Task: estimate the r2SCAN meta-GGA result for monoclinic LiSeSbS (space group Pm).
Answer: V/N 23.4 Å^3/atom

Q: What does r2SCAN meta-GGA give for tetragonal MgCdS₂ (space group P4̄m2) (remark: signs depend on the cell's orientation)?
A: The lattice-mediated part of the Pockels coefficient r51 is -0.48 pm/V and the lattice-mediated part of the Pockels coefficient r13 is -0.40 pm/V.

Task: estimate the r2SCAN meta-GGA result for tetragonal Zr₄CoAg (space group P4/mcc).
Answer: absorption cross section per unit volume of a small sphere in water from 400 to 700 nm 16 μm²/μm³ and absorption cross section per unit volume of a small sphere in water from 700 to 1350 nm 4.2 μm²/μm³

Q: What does r2SCAN meta-GGA give for cubic YBe₁₃ (space group Fm3̄c)?
A: The absorption cross section per unit volume of a small sphere in water from 400 to 700 nm is 15 μm²/μm³ and the absorption cross section per unit volume of a small sphere in water from 700 to 1350 nm is 8.3 μm²/μm³.

Q: What does r2SCAN+U+rVV10 give for trigonal TlCoSbCl₆ (space group P312)?
A: The effective density of states in the valence band at room temperature is 4.8e+19 cm^-3, the separation of the two highest valence bands in the VBM spin channel is 0.96 eV and the splitting between the highest spin-up and highest spin-down valence states is 0.10 eV.

Task: estimate the r2SCAN meta-GGA result for cubic CmHO (space group F4̄3m).
Answer: E_hull 0.0 meV/atom, cohesive energy E_c 5.25 eV atom⁻¹, density 10.73 g/cm3, net magnetisation 0.00 μB per formula unit and energy of formation including the spin-orbit interaction -2.246 eV atom⁻¹

Task: estimate the r2SCAN meta-GGA result for a random alloy of Gd0.5Y1.5BiO2 (space group I4/mmm).
Answer: mean abs. μ_spin in Gd spheres 6.84 μB

Task: estimate the r2SCAN meta-GGA result for Ru5AuAl6 (space group Immm).
Answer: Ru 4d partial density of states at the Fermi level per eV per Ru atom 0.53, Au 5d partial density of states at the Fermi level per eV per Au atom 0.070 and Al 3p partial density of states at the Fermi level per eV per Al atom 0.11

Task: estimate the G0W0+BSE result for rhombohedral AgCN (space group R3m) (biaxially strained by -0.5% in the (112̄0) plane).
Answer: exciton binding energy (lowest direct state) 0.985 eV, first bright exciton energy E_X 4.993 eV and n at 589 nm including e–h interaction 1.888
In the lab, unstrained AgCN (R3m) shows a refractive index of 1.94 (at 589 nm, greatest principal value).

Q: What does r2SCAN meta-GGA give for the 99Ru Mössbauer resonance in tetragonal ScRuGa₅ (space group P4/mmm)?
A: The Ru Mössbauer shift δ (w.r.t. Ru metal) is -0.35 mm/s, the Ru quadrupole coupling constant is 0.07 mm/s, the V_zz(Ru) is 0.96 ×10²¹ V/m² and the EFG asymmetry (Ru) is 0.00.

Task: estimate the r2SCAN meta-GGA result for rhombohedral GeSnSTe (space group R3m).
Answer: electron effective mass 0.28 m0

Q: What does r2SCAN meta-GGA give for rhombohedral Fe₃Ir (space group R3̄m)?
A: The electronic density of states near the Fermi level (within about 0.4 eV) is 0.473 states/eV per atom, the near-E_F spin polarization is -24.38 % and the maximum local spin moment is 3.004 μB.

Task: estimate the r2SCAN+rVV10 with HSE06 band edges result for cubic SiGe(110) with a tetragonal silver gallium sulfide (101) overlayer.
Answer: valence-band offset (AgGaS₂ minus SiGe) -1.14 eV and conduction-band offset (AgGaS₂ minus SiGe) 0.12 eV

Q: What does r2SCAN with spin–orbit coupling give for mobile electrons in rhombohedral Sr₄MgRe₂O₁₂ (space group R3̄m)?
A: The Seebeck coefficient (1e+18 cm⁻³ doping, 600 K) is -779 μV/K, the Seebeck coefficient (1e+19 cm⁻³ doping, 600 K) is -580 μV/K, the Seebeck coefficient (1e+20 cm⁻³ doping, 600 K) is -382 μV/K and the Seebeck coefficient (1e+21 cm⁻³ doping, 600 K) is -185 μV/K.

Task: estimate the HSE06 hybrid DFT result for monoclinic CuFeCm₂O₆ (space group P2₁/c).
Answer: computed energy gap 1.60 eV

Task: estimate the r2SCAN meta-GGA result for tetragonal TaRh (space group P4/mmm).
Answer: bulk modulus 257 GPa

Task: estimate the r2SCAN+rVV10 result for melt-quenched amorphous SiAlOxNy (Si:Al = 75:25, O:N = 53:47) (remark: a learned potential made the glass).
Answer: density 2.83 g/cm3

Q: What does r2SCAN meta-GGA give for triclinic Al₃Ga₃N₃P₂As (space group P1)?
A: The enthalpy of formation is -0.63 eV atom⁻¹.

Task: estimate the r2SCAN meta-GGA result for MgTi2Ni3 (space group P4/mmm).
Answer: Fermi-level density of states 0.81 per eV per atom

Q: What does r2SCAN+rVV10 give for the magnesium aluminate (001)–tin(100) interface (remark: this method failed a lab check: a work of adhesion's change between two substrates)?
A: The separation work is 0.410 J/m2, the work of adhesion (limited to the metal's work of cohesion) is 0.413 J/m2 and the Young–Dupré contact angle is 108 degrees.

Task: estimate the r2SCAN meta-GGA result for orthorhombic Li₃NbO₄ (space group Pmn2₁).
Answer: 11 component of the elastic stiffness tensor in Voigt notation 121 GPa, 12 component of the elastic stiffness tensor in Voigt notation 49.9 GPa, 13 component of the elastic stiffness tensor in Voigt notation 50.6 GPa, 22 component of the elastic stiffness tensor in Voigt notation 115 GPa, 23 component of the elastic stiffness tensor in Voigt notation 49.5 GPa and 33 component of the elastic stiffness tensor in Voigt notation 64.1 GPa

Q: What does r2SCAN shifted to the HSE06 gap give for K2Pa(PO4)2 (space group P-3)?
A: The static refractive index n(0) is 1.57, the clamped-ion dielectric permittivity ε(∞) is 2.45, the index of refraction n for 589 nm light is 1.58, the optical birefringence (λ → ∞) is 0.009, the Δn at 589 nm is 0.008 and the Abbe number V_d is 60.

Task: estimate the r2SCAN meta-GGA result for orthorhombic Ba₆Mg₅Ag (space group Cmmm).
Answer: λ at the reflectance dip 700 nm and dip reflectivity R_dip 42 %

Q: What does r2SCANh give for rhombohedral Al₈PAs₅Sb₂ (space group R3m)?
A: The computed energy gap is 1.24 eV.